compound & space group & functional & superconducting critical temperature T$_{c}$ from the isotropic Eliashberg equations [K] \\
\hline
CaPdH2 & P4/mmm & isotropic Eliashberg theory in PBEsol & 0.2 \\
trigonal CaAl$_{2}$Si$_{2}$ & P$\bar{3}$m1 & isotropic Eliashberg theory in PBEsol & 0.0 \\